Calculated properties

| compound | symmetry | system | method | remark | result |
|---|---|---|---|---|---|
| NbTaSrBa<sub>3</sub>S<sub>9</sub> | P3m1, no. 156 | - | SCAN | - | hole eff. mass (directional harmonic avg.) 0.798 m₀ |
| Sr<sub>7</sub>Na | Fm-3m, no. 225 | - | r²SCAN | - | magnetization M 0.20 μ_B/atom |
| IrTiSr<sub>2</sub>O<sub>6</sub> | Fm-3m, no. 225 | - | r²SCAN | - | logarithmic volume derivative of the magnetic moment 0.29; bulk modulus 196 GPa |
| La<sub>2</sub>BC | P4<sub>2</sub>/m, no. 84 | - | r²SCAN | - | ΔE<sub>f</sub> -0.35 eV per atom |
| MgBe2Se3 | Cc | - | HSE | - | high-frequency dielectric constant 5.12; index of refraction (n) 2.26; Δn 0.005; reflectance R (hν < E<sub>g</sub>) 0.150; optical polarizability 16.5 Å³ per formula unit |
| Pd2CuIn | I4/mmm | - | r²SCAN | - | lowest zone-center optical phonon frequency (negative if imaginary) 118.2 cm-1; ρ<sub>ab</sub> (phonon-limited, 300 K) 4.632 μΩ·cm; phonon-limited electrical resistivity ρ<sub>c</sub> at 300 K 2.478 μΩ·cm; λ 0.150; electron mean free path λ (300 K) 32.48 nm |
| Zn<sub>8</sub>Au<sub>3</sub>Pt | Fmmm, no. 69 | - | r²SCAN | - | average volume per atom 17.2 A^3/atom |
| NbTiGe(100) surface | I4/mmm, no. 139 | 11.2 Å film | PET-OMAD-S (machine-learned potential) | - | surface energy γ 2.13 J/m² |
| Cd<sub>4</sub>RhLa<sub>2</sub>Ge<sub>2</sub> | I4/mmm, no. 139 | - | r²SCAN | - | DOS within ~0.2 eV of E<sub>F</sub> 0.434 states/eV per atom |
| AlGaO<sub>3</sub> | R32, no. 155 | native Ga interstitial (Ga<sub>i</sub>), in the growth that favours it most | r2SCAN with HSE06 band edges | further charges may be stable | defect formation energy at the valence band maximum (q = +3) -5.91 eV; defect formation energy at the valence band maximum (q = +1) 3.03 eV |
| (SeOF3)(PF6) | Pnma | - | r2SCAN+rVV10 | - | magnetization M 0.00 μ_B/atom |
| SnThNa<sub>2</sub>Se<sub>4</sub> | P2/m, no. 10 | - | r2SCAN+rVV10 shifted to the HSE06 gap | - | calculated energy difference ΔE (absorption onset minus band gap) 0.89 eV; direct absorption edge (α = 10 μm⁻¹) 2.72 eV; coefficient of direct absorption for 589 nm light 0.14 per μm; ideal solar cell efficiency η (thickness L = 0.5 μm, direct absorption) 9.8 % |
| Rb<sub>2</sub>GeS<sub>3</sub> | C2/m, no. 12 | CB electrons | r2SCAN+SOC | - | Seebeck coefficient at 600 K and a carrier concentration of 1e+18 cm⁻³ -622 μV K⁻¹; Seebeck coefficient at 600 K and a carrier concentration of 1e+19 cm⁻³ -424 μV K⁻¹; Seebeck coefficient at 600 K and a carrier concentration of 1e+20 cm⁻³ -233 μV K⁻¹; Seebeck coefficient at 600 K and a carrier concentration of 1e+21 cm⁻³ -73 μV K⁻¹ |
| Na<sub>2</sub>SnSiO<sub>7</sub>C | P2<sub>1</sub>/m, no. 11 | - | r2SCAN shifted to the HSE06 gap | - | refractive index extrapolated to infinite wavelength 1.58; high-frequency dielectric constant 2.49; index of refraction n for 589 nm light 1.59; zero-frequency electronic birefringence Δn(0) 0.072; birefringence at 589 nm 0.075; Abbe no. 57 |
| TlKRb<sub>2</sub>I<sub>4</sub> | P2/m, no. 10 | -1.2% uniaxial strain along [100] | GGA-PBEsol | - | average volume per atom 45.0 A^3/atom |
| PbB<sub>2</sub>O<sub>3</sub>F<sub>2</sub> | P31m, no. 157 | at 300 K | r²SCAN | - | a-axis lattice thermal conductivity 11 W/(m·K); lattice thermal conductivity along [010] 11 W/(m·K); lattice thermal conductivity along [001] 4.1 W/(m·K) |